Calculated properties

We ran N12 on HfZr2VN4 (P3m1) and found that its computed E_gap is 0.00 eV.

We ran r2SCAN+rVV10 with HSE06 band edges on a tin diselenide/Sb₂Te₂Se van der Waals heterostructure (remark: unreliable, as it has next to no gap) and found that its conduction band offset ΔEc (positive if lower in Sb₂Te₂Se) is -0.459 eV.

When PuO₂H₂Br (P2₁/m) is calculated with r²SCAN, the volume per atom is 13.5 Å3/atom.

We ran DFT-LDA on the neutral Sn self-interstitial in Sn₂Si₄C₅Ge (P2) (48-atom supercell, referenced to the pure elements) (remark: doubtful: it includes the strain energy of another functional's geometry) and found that its formation energy E_f is 5.15 eV.